DFT results

* GaAl7N8 (Cm): r2SCAN with HSE06 band edges p-type limit of EF − EV 0.27 eV, depth of the n-type pinning level below EC 0.12 eV
* delafossite CuRhO2 (R-3m, No. 166): r2SCAN with HSE06 band edges p-type limit of EF − EV -0.74 eV, depth of the n-type pinning level below EC 0.46 eV
* BaNbSbO6 (P-31c, No. 163): r2SCAN with HSE06 band edges (remark: only lower bounds) p-type limit of EF − EV 1.38 eV, depth of the n-type pinning level below EC -0.40 eV